Computed values

PBEsol predicts that Y₆Sb₃TeSe₂ [C2/m] has an energy of formation of -1.46 eV/atom.
r2SCAN gives Ca3Mg2Cu2P4 [P-3m1] a mean phonon frequency (Ca) of 175 cm-1, a mean phonon frequency (Mg) of 271 cm-1, a mean phonon frequency (Cu) of 136 cm-1 and a mean phonon frequency (P) of 250 cm-1.
HSE06 + SOC gives the Ge/HgZnS (Hg fraction 0.5) heterojunction, strained to GaAs (110) (remark: this method failed a lab check: barrier for electrons) an electron barrier from the first layer into the second of -0.626 eV.
r2SCAN+rVV10 gives LaAgPoS [R3̄m] a field gradient Vzz (Po) of 10.6 ×10²¹ V/m², a field gradient's asymmetry (Po) of 0.00, a field gradient Vzz (S) of -0.79 ×10²¹ V/m², a field gradient's asymmetry (S) of 0.00, a quadrupole coupling size (S) of 1.32 MHz and a highest NQR line (S) of 0.659 MHz.